Simulation summary

Formula & Symmetry & Method & r2SCAN-BTE κ$_{l}$ ∥ a at 300 K [W/mK] & b-axis κ$_{l}$ at T = 300 K obtained by solving the BTE with the r²SCAN functional [W/mK] & Lattice thermal conductivity along the c axis at 300 K (BTE, r2SCAN) [W/mK] & Phonon mean free path at 50% cumulative lattice thermal conductivity at 300 K (BTE, r2SCAN) [nm] & Tr(κ$_{L}$)/3 of the isotopically pure material at 300 K (BTE, r2SCAN functional) [W/mK] & Four-phonon contribution to the total scattering rate of heat-carrying phonons at 300 K (BTE, r2SCAN) [%] \\
\hline
BiCaLaO$_{6}$Sr & Pc, no. 7 & r2SCAN+rVV10 & 2.74 & 2.59 & 2.82 & 45.5 & 2.70 & 12.0 \\
CdCu$_{2}$S$_{2}$SiTe$_{2}$ & Fmm2, no. 42 & r2SCAN+rVV10 & 2.61 & 2.59 & 1.95 & 58.0 & 2.41 & 16.6 \\
BBrMg$_{2}$N$_{2}$ & C2/c, no. 15 & r²SCAN & 4.77 & 4.49 & 4.09 & 9.1 & 4.56 & 18.0 \\
AlCo$_{3}$O$_{6}$ & Pc, no. 7 & r²SCAN & 55.19 & 62.16 & 68.51 & 153.1 & 61.82 & 1.2 \\
O$_{8}$PbSn$_{3}$ & Immm, no. 71 & r²SCAN & 31.11 & 20.73 & 21.76 & 69.1 & 25.23 & 4.4 \\
BiIrS & P2$_{1}$3, no. 198 & r2SCAN+rVV10 & 18.72 & 18.72 & 18.72 & 175.6 & 18.85 & 5.4 \\